Computed values

Calculations on the Al(110) (Fm-3m)/V2B3(111) (Cmcm) interface with r2SCAN+rVV10 yield an ideal work of separation of 2.66 J/m^2, a shortest interfacial contact distance of 2.11 angstrom and a Φ(Al) − Φ(V2B3) of -0.635 eV.
With r2SCAN+rVV10, we obtain for the TiN(100) (Fm-3m)/Ti3AlN(100) (Pm-3m) interface an ideal work of separation of 3.89 J/m^2, a shortest interfacial contact distance of 2.02 angstrom and a Φ(TiN) − Φ(Ti3AlN) of -1.05 eV.
With r2SCAN+rVV10, we obtain for the SiS2(010) (Ibam)/Cu2HgSiTe4(001) (I-42m) interface an ideal work of separation of 0.20 J/m^2, a shortest interfacial contact distance of 2.39 angstrom and an interfacial dipole shift of -0.45 eV.
Calculations on Bi(0001)/Y2SiO5(001) with r2SCAN+rVV10 (remark: this method failed a lab check: a work of adhesion's change between two substrates) yield an ideal work of separation of 0.43 J/m^2, a work of adhesion W_ad (at most 2γ_metal) of 0.43 J/m^2 and an equilibrium contact angle of 67 °.
With r2SCAN+rVV10, we obtain for the Ti2InN(0001) (P63/mmc)/SiGe(110) (F-43m) interface (remark: this method failed a lab check: work of separation) an ideal work of separation of 3.95 J/m^2.
Calculations on the VNi3(001) (I4/mmm)/Cu(110) (Fm-3m) interface, fit 3 with r2SCAN+rVV10 yield an ideal work of separation of 4.12 J/m^2, a shortest interfacial contact distance of 2.41 angstrom and a Φ(VNi3) − Φ(Cu) of 0.307 eV.
Measurements on Pb on Al2O3 (α) find a work of adhesion of 0.19 J/m² ((0001) face, liquid metal, in Ar + H2, sessile drop contact angle). Calculations on Pb(001)/corundum-type Al2O3(01−12) with r2SCAN+rVV10 (remark: this method failed a lab check: a work of adhesion's change between two substrates) yield an ideal work of separation of 0.47 J/m^2, a work of adhesion W_ad (at most 2γ_metal) of 0.47 J/m^2 and an equilibrium contact angle of 90 °.
With r2SCAN+rVV10, we obtain for the TiSi(210) (Pnma)/Ta2Se(001) (P4/nmm) interface an ideal work of separation of 0.71 J/m^2, a shortest interfacial contact distance of 2.79 angstrom and a Φ(TiSi) − Φ(Ta2Se) of 0.71 eV.
Calculations on the LaN(100) (Fm-3m)/La2SiO5(10-1) (P21/c) interface with r2SCAN+rVV10 yield an ideal work of separation of 0.77 J/m^2, a shortest interfacial contact distance of 2.43 angstrom and an interfacial dipole shift of -0.31 eV.
Calculations on the KMgF3(110) (Pm-3m)/Y2Ti2O7(110) (Fd-3m) interface with r2SCAN+rVV10 yield an ideal work of separation of 0.868 J/m^2, a shortest interfacial contact distance of 2.01 angstrom and an interfacial dipole shift of 0.663 eV.
Calculations on the TbMg(110) (Pm-3m)/Cu(111) (Fm-3m) interface, fit 4 with r2SCAN+rVV10 yield an ideal work of separation of 2.85 J/m^2, a shortest interfacial contact distance of 2.51 angstrom and a Φ(TbMg) − Φ(Cu) of -1.24 eV.
With r2SCAN+rVV10, we obtain for Pm-3m CoGa(110) on Cmcm NiB(111) an ideal work of separation of 3.53 J/m^2, a shortest interfacial contact distance of 1.99 angstrom and a Φ(CoGa) − Φ(NiB) of -0.378 eV.
With r2SCAN+rVV10, we obtain for the InBO3(10-11) (R-3c)/InGaZnO4(11-20) (R3m) interface an ideal work of separation of 1.10 J/m^2, a shortest interfacial contact distance of 1.98 angstrom and an interfacial dipole shift of 0.53 eV.
With r2SCAN+rVV10, we obtain for the BaAgP(0001) (P63/mmc)/GeSe(100) (Pnma) interface an ideal work of separation of 0.631 J/m^2 and a shortest interfacial contact distance of 3.46 angstrom.
With r2SCAN+rVV10, we obtain for Cu3Au(111)/WSi2(110) an ideal work of separation of 3.06 J/m^2, a work of adhesion W_ad (at most 2γ_metal) of 3.06 J/m^2, an equilibrium contact angle of 28 ° and an equilibrium interfacial distance d_0 of 2.13 angstrom.
Calculations on I41/amd YSi2(101) on P21/c ZrO2(110) with r2SCAN+rVV10 (remark: this method failed a lab check: work of separation) yield an ideal work of separation of 1.50 J/m^2.
With r2SCAN+rVV10, we obtain for Ag(111)/Li-terminated LiAlO2(101) (remark: this method failed a lab check: a work of adhesion's change between two substrates) an ideal work of separation of 0.54 J/m^2, a work of adhesion W_ad (at most 2γ_metal) of 0.54 J/m^2 and an equilibrium contact angle of 125 °.
Calculations on Na(110)/MgO(001) with r2SCAN+rVV10 (remark: this method failed a lab check: a work of adhesion's change between two substrates) yield an ideal work of separation of 0.28 J/m^2, a work of adhesion W_ad (at most 2γ_metal) of 0.28 J/m^2 and an equilibrium contact angle of 86 °.
Calculations on Fm-3m NaCl(100) on Fm-3m CaF2(111) with r2SCAN+rVV10 yield an ideal work of separation of 0.245 J/m^2, a shortest interfacial contact distance of 2.46 angstrom and an interfacial dipole shift of 0.369 eV.
With r2SCAN+rVV10, we obtain for Pm-3m ScPd3(111) on Fddd TiSi2(010) an ideal work of separation of 3.47 J/m^2, a shortest interfacial contact distance of 2.31 angstrom and a Φ(ScPd3) − Φ(TiSi2) of 0.154 eV.
With r2SCAN+rVV10, we obtain for Pd(001)/NaCl(001) (remark: this method failed a lab check: a work of adhesion's change between two substrates) an ideal work of separation of 0.63 J/m^2, a work of adhesion W_ad (at most 2γ_metal) of 0.63 J/m^2 and an equilibrium contact angle of 134 °.
Calculations on the Nb5N6(0001) (P63/mcm)/InS(010) (Pnnm) interface with r2SCAN+rVV10 (remark: this method failed a lab check: work of separation) yield an ideal work of separation of 2.09 J/m^2.
Calculations on the BN(100) (F-43m)/BaZrO3(100) (Pm-3m) interface with r2SCAN+rVV10 yield an ideal work of separation of 2.63 J/m^2, a shortest interfacial contact distance of 1.38 angstrom and an interfacial dipole shift of 1.91 eV.
Calculations on the Cu(100) (Fm-3m)/TiAlN2(001) (P4/mmm) [rock salt (100)] interface with r2SCAN+rVV10 yield an ideal work of separation of 2.17 J/m^2, a shortest interfacial contact distance of 2.15 angstrom and a Φ(Cu) − Φ(TiAlN2) of 2.89 eV.